HfInAg3Te4 (space group P-43m, No. 215) | r²SCAN+rVV10 | volume of the conventional unit cell (9 atoms) 305.3 Å³ | volume per atom 33.92 Å³
R8 germanium | GFN1-xTB (tight binding) | volume of the conventional unit cell (hexagonal axes, 24 atoms) 538.2 Å³